With r2SCAN, we obtain for YIn$_{5}$N$_{6}$ (#164) a cell volume (12 atoms) of 156.0 Å³ and a volume per atom of 13.00 Å³.

With r2SCAN, we obtain for Ag$_{5}$Pd (#155) a cell volume (hexagonal axes, Z = 3) of 303.0 Å³.

Calculations on Li2MgSn (F-43m) with r2SCAN yield a cell volume (16 atoms) of 310.4 Å³.

Calculations on Sr3RhO6 (R-3c) with r2SCAN yield a cell volume (hexagonal axes) of 911.4 Å³ and a number of atoms in the cell of 60.

Calculations on Ni$_{3}$AgAl$_{4}$ (#229) with PET-OMat-S (machine-learned potential) yield a cell volume (Z = 2) of 209.4 Å³ and a volume per atom of 13.09 Å³.

With r2SCAN, we obtain for Fe4Ta2O9 (C2) a cell volume (60 atoms) of 663.0 Å³.

Calculations on KNaTl$_{2}$I$_{4}$ (#10) with PBEsol yield a cell volume (8 atoms) of 317.0 Å³ and a volume per atom of 39.62 Å³.

With PBEsol, we obtain for diyttrium trisulfide (Y$_{2}$S$_{3}$) (#62) a cell volume of 415.0 Å³ and a number of formula units Z of 4.

Calculations on cubic spinel cadmium indium oxide with MACE-MPA-0 (machine-learned potential) yield a cell volume (56 atoms) of 809.5 Å³.

With r2SCAN+rVV10, we obtain for Zr$_{2}$CoSi$_{2}$ (#12) a cell volume (20 atoms) of 317.8 Å³ and a volume per atom of 15.89 Å³.

With PBE, we obtain for HfTi$_{2}$Ta$_{2}$N$_{5}$ (#160) a cell volume (hexagonal axes, 30 atoms) of 315.4 Å³.

Calculations on thallium calcium bromide (TlCaBr$_{3}$) (#63) with r2SCAN yield a cell volume (20 atoms) of 655.2 Å³.

Calculations on MgCdZn3O5 (R3m) with SevenNet-l3i5+D3(BJ) (machine-learned potential) yield a cell volume (hexagonal axes) of 387.3 Å³ and a number of formula units Z of 3.

Calculations on Nb$_{5}$C$_{4}$N (#166) with HSE06 yield a cell volume (hexagonal axes, 30 atoms) of 328.5 Å³ and a volume per atom of 10.95 Å³.

With PBE, we obtain for Sn3Ge4Si2C (Cm) a cell volume of 471.3 Å³ and a number of formula units Z of 2.

With HISS, we obtain for nickel monogermanide (NiGe) (#12) a cell volume of 206.7 Å³ and a number of atoms in the cell of 16.

With r2SCAN, we obtain for monoclinic Ba₃STeSe (P2/m) a cell volume (Z = 2) of 454.0 Å³.

With PBEsol, we obtain for NaCaHSiO$_{4}$ (#4) a cell volume of 185.2 Å³ and a number of atoms in the cell of 16.

Calculations on Cu$_{2}$CdSiS$_{2}$Te$_{2}$ (#42) with PBEsol yield a cell volume of 725.8 Å³ and a number of atoms in the cell of 32.

With HSE06, we obtain for potassium cyanide (KCN) (#160) a cell volume (hexagonal axes, Z = 3) of 180.6 Å³ and a volume per atom of 20.07 Å³.

Calculations on Ac$_{2}$Cd$_{2}$AsPO$_{2}$ (#74) with PBEsol yield a cell volume (32 atoms) of 668.0 Å³.

Calculations on MgSc$_{2}$Co (#123) with revTPSS (remark: doubtful: the cell isn't fully relaxed) yield a cell volume (Z = 1) of 76.63 Å³ and a volume per atom of 19.16 Å³.

With r2SCAN+U, we obtain for scandium(III) molybdate (Sc$_{2}$Mo$_{3}$O$_{12}$) (#60) a cell volume (68 atoms) of 1236 Å³.

Calculations on Cs$_{5}$KH$_{6}$ (#12) with r2SCAN+rVV10 yield a cell volume (Z = 2) of 708.5 Å³.

Calculations on BaAg2ZnSn (Imm2) with HISS yield a cell volume (10 atoms) of 253.2 Å³.

With r2SCAN, we obtain for columbium (Nb) (#229) a cell volume of 36.03 Å³, a number of atoms in the cell of 2 and a volume per atom of 18.02 Å³.

With optPBE-vdW, we obtain for AgRh$_{2}$Si (#123) a cell volume of 58.31 Å³ and a number of atoms in the cell of 4.

Calculations on Sr17In2Sn17O36 (Pm) with HSE06+D3 yield a cell volume of 1416 Å³ and a number of formula units Z of 1.

Calculations on Ba$_{2}$CaTi$_{3}$O$_{9}$ (#35) with rigid-ion Morse (force field) (remark: doubtful) yield a cell volume of 370.6 Å³ and a number of atoms in the cell of 30.

Calculations on Zr3WN4 (Pmm2) with r2SCAN+SOC yield a cell volume of 91.50 Å³ and a number of atoms in the cell of 8.

With r2SCAN, we obtain for Sr$_{2}$ScTiO$_{6}$ (#225) a cell volume of 513.0 Å³ and a number of atoms in the cell of 40.

With PBEsol, we obtain for MgZn$_{2}$Sb$_{2}$ (#164) a cell volume of 114.8 Å³ and a number of formula units Z of 1.